DFT results

ZrCoP (Pnma), holes by HSE06+SOC -> maximum power factor divided by relaxation time at 300 K 7.6 ×10¹⁰ W/(m K² s), maximum power factor divided by relaxation time at 600 K 7.9 ×10¹⁰ W/(m K² s), maximum power factor divided by relaxation time at 900 K 4.4 ×10¹⁰ W/(m K² s)
ordered LiTa0.125Nb0.875O3 (R3), electron carriers by HSE06+SOC -> maximum power factor divided by relaxation time at 300 K 25 ×10¹⁰ W/(m K² s), maximum power factor divided by relaxation time at 600 K 44 ×10¹⁰ W/(m K² s), maximum power factor divided by relaxation time at 900 K 47 ×10¹⁰ W/(m K² s)
BiS2 (C2/m), electrons by r2SCAN+SOC (remark: The undoped crystal's own electrons and holes change the coefficient by 10 μV/K or more up to 10¹⁸ per cm³ at 900 K, and the second set's often at heavier doping and lower temperature too. Those values hang on the gap, and on giving electrons and holes the same relaxation time. r2SCAN usually makes a gap too narrow. HSE06 gives these bands a gap of 1.23 eV) -> max. power factor/τ (Seebeck magnitude ≥ 100 μV/K, T = 300 K) 6.6 ×10¹⁰ W/(m K² s)
BiMgO5V (P2_1/c), p-type transport by r2SCAN+SOC -> maximum power factor divided by relaxation time at 300 K 15 ×10¹⁰ W/(m K² s), maximum power factor divided by relaxation time at 600 K 18 ×10¹⁰ W/(m K² s), maximum power factor divided by relaxation time at 900 K 18 ×10¹⁰ W/(m K² s)
As4BeCdGe2 (I-4), electron carriers by r2SCAN+SOC (remark: The undoped crystal's own electrons and holes change the coefficient by 10 μV/K or more up to 10¹⁹ per cm³ at 900 K, and the second set's often at heavier doping and lower temperature too. Those values hang on the gap, and on giving electrons and holes the same relaxation time. r2SCAN usually makes a gap too narrow. HSE06 gives these bands a gap of 0.91 eV) -> max. power factor/τ (Seebeck magnitude ≥ 100 μV/K, T = 300 K) 4.3 ×10¹⁰ W/(m K² s), max. power factor/τ (Seebeck magnitude ≥ 100 μV/K, T = 600 K) 14 ×10¹⁰ W/(m K² s)
Hg2SnSiP4 (I-4), holes by r2SCAN+SOC (remark: The undoped crystal's own electrons and holes change the coefficient by 10 μV/K or more up to 10¹⁸ per cm³ at 900 K, and the second set's often at heavier doping and lower temperature too. Those values hang on the gap, and on giving electrons and holes the same relaxation time. r2SCAN usually makes a gap too narrow. HSE06 gives these bands a gap of 1.17 eV) -> maximum power factor divided by relaxation time at 300 K 16 ×10¹⁰ W/(m K² s), maximum power factor divided by relaxation time at 600 K 46 ×10¹⁰ W/(m K² s), maximum power factor divided by relaxation time at 900 K 73 ×10¹⁰ W/(m K² s)
Li5O5Sb (C2/m), p-type transport by r2SCAN+SOC -> maximum power factor divided by relaxation time at 300 K 37 ×10¹⁰ W/(m K² s), maximum power factor divided by relaxation time at 600 K 59 ×10¹⁰ W/(m K² s), maximum power factor divided by relaxation time at 900 K 66 ×10¹⁰ W/(m K² s)
elpasolite Cl6Cs2HoNa, electron carriers by r2SCAN+SOC -> maximum power factor divided by relaxation time at 300 K 11 ×10¹⁰ W/(m K² s), maximum power factor divided by relaxation time at 600 K 25 ×10¹⁰ W/(m K² s), maximum power factor divided by relaxation time at 900 K 30 ×10¹⁰ W/(m K² s)
BaBi2Se4 (Cmcm), electron carriers by HSE06+SOC -> max. power factor/τ (Seebeck magnitude ≥ 100 μV/K, T = 600 K) 4.7 ×10¹⁰ W/(m K² s), max. power factor/τ (Seebeck magnitude ≥ 100 μV/K, T = 900 K) 10 ×10¹⁰ W/(m K² s)
Ba3PSb2 (P-62m), p-type transport by r2SCAN+SOC (remark: The undoped crystal's own electrons and holes change the coefficient by 10 μV/K or more up to 10¹⁹ per cm³ at 600 K and up to 10²⁰ at 900 K, and the second set's often at heavier doping and lower temperature too. Those values, of which some even have their sign reversed, hang on the gap, and on giving electrons and holes the same relaxation time. r2SCAN usually makes a gap too narrow. HSE06 gives these bands a gap of 0.62 eV) -> maximum power factor divided by relaxation time at 300 K 3.2 ×10¹⁰ W/(m K² s), maximum power factor divided by relaxation time at 600 K 7.5 ×10¹⁰ W/(m K² s), maximum power factor divided by relaxation time at 900 K 10 ×10¹⁰ W/(m K² s)
Sr6GeO8 (Fm-3m), electrons by HSE06+SOC -> maximum power factor divided by relaxation time at 300 K 2.6 ×10¹⁰ W/(m K² s), maximum power factor divided by relaxation time at 600 K 7.4 ×10¹⁰ W/(m K² s), maximum power factor divided by relaxation time at 900 K 13 ×10¹⁰ W/(m K² s)
Ba2YTaO6 (Fm-3m), electrons by r2SCAN+SOC -> maximum power factor divided by relaxation time at 300 K 20 ×10¹⁰ W/(m K² s), maximum power factor divided by relaxation time at 600 K 56 ×10¹⁰ W/(m K² s), maximum power factor divided by relaxation time at 900 K 91 ×10¹⁰ W/(m K² s)
PbZrO3 (lead zirconate) (Pba2), electron carriers by HSE06+SOC -> maximum power factor divided by relaxation time at 300 K 7.8 ×10¹⁰ W/(m K² s), maximum power factor divided by relaxation time at 600 K 21 ×10¹⁰ W/(m K² s), maximum power factor divided by relaxation time at 900 K 35 ×10¹⁰ W/(m K² s)
Ba3O6RhY (R-3c), electron carriers by r2SCAN+SOC -> maximum power factor divided by relaxation time at 300 K 15 ×10¹⁰ W/(m K² s), maximum power factor divided by relaxation time at 600 K 18 ×10¹⁰ W/(m K² s), maximum power factor divided by relaxation time at 900 K 17 ×10¹⁰ W/(m K² s)
ordered Hg0.5Cd0.5Se (Pmn2_1), p-type transport by HSE06+SOC -> maximum power factor divided by relaxation time at 300 K 4.8 ×10¹⁰ W/(m K² s), maximum power factor divided by relaxation time at 600 K 16 ×10¹⁰ W/(m K² s), maximum power factor divided by relaxation time at 900 K 31 ×10¹⁰ W/(m K² s)
SmMgTl (P-62m), holes by HSE06 -> maximum power factor divided by relaxation time at 300 K 4.1 ×10¹⁰ W/(m K² s), maximum power factor divided by relaxation time at 600 K 11 ×10¹⁰ W/(m K² s), maximum power factor divided by relaxation time at 900 K 16 ×10¹⁰ W/(m K² s)
Zn2TiO4 (zinc orthotitanate) (Imma), electron carriers by r2SCAN+SOC -> max. power factor/τ (Seebeck magnitude ≥ 100 μV/K, T = 300 K) 4.4 ×10¹⁰ W/(m K² s)
SrCa3O4 (Pm-3m), electrons by HSE06+SOC -> maximum power factor divided by relaxation time at 300 K 11 ×10¹⁰ W/(m K² s), maximum power factor divided by relaxation time at 600 K 31 ×10¹⁰ W/(m K² s), maximum power factor divided by relaxation time at 900 K 56 ×10¹⁰ W/(m K² s)
Cu4HfTe4 (I-42m), p-type transport by r2SCAN+SOC (remark: The undoped crystal's own electrons and holes change the coefficient by 10 μV/K or more up to 10¹⁸ per cm³ at 900 K, and the second set's often at heavier doping and lower temperature too. Those values hang on the gap, and on giving electrons and holes the same relaxation time. r2SCAN usually makes a gap too narrow. HSE06 gives these bands a gap of 1.88 eV) -> max. power factor/τ (Seebeck magnitude ≥ 100 μV/K, T = 300 K) 9.0 ×10¹⁰ W/(m K² s)
CsCu2Cl3 (Cmcm), electrons by HSE06+SOC -> maximum power factor divided by relaxation time at 300 K 2.6 ×10¹⁰ W/(m K² s), maximum power factor divided by relaxation time at 600 K 7.1 ×10¹⁰ W/(m K² s), maximum power factor divided by relaxation time at 900 K 12 ×10¹⁰ W/(m K² s)
Ba5OSe4 (I4), electron carriers by r2SCAN+SOC -> maximum power factor divided by relaxation time at 300 K 10 ×10¹⁰ W/(m K² s), maximum power factor divided by relaxation time at 600 K 24 ×10¹⁰ W/(m K² s), maximum power factor divided by relaxation time at 900 K 38 ×10¹⁰ W/(m K² s)
B2O6SrTi (R-3), electron carriers by r2SCAN+SOC -> maximum power factor divided by relaxation time at 300 K 9.2 ×10¹⁰ W/(m K² s), maximum power factor divided by relaxation time at 600 K 20 ×10¹⁰ W/(m K² s), maximum power factor divided by relaxation time at 900 K 20 ×10¹⁰ W/(m K² s)
AsBaMgPSr (Cmc2_1), p-type transport by HSE06+SOC -> max. power factor/τ (Seebeck magnitude ≥ 100 μV/K, T = 300 K) 6.3 ×10¹⁰ W/(m K² s)
Ag3Ga3Se8Si (P-4), electron carriers by HSE06+SOC -> maximum power factor divided by relaxation time at 300 K 1.6 ×10¹⁰ W/(m K² s), maximum power factor divided by relaxation time at 600 K 4.4 ×10¹⁰ W/(m K² s), maximum power factor divided by relaxation time at 900 K 7.7 ×10¹⁰ W/(m K² s)